DFT results

DFT (r2SCAN) predicts that Zn2GeSiAs4 (I-4) (remark: signs depend on the cell's orientation) has a Pockels coefficient (r63) of -3.38 pm/V, a Pockels coefficient (r41) of -3.23 pm/V, a Pockels coefficient (r51) of 0.21 pm/V and a Pockels coefficient (r13) of 0.17 pm/V.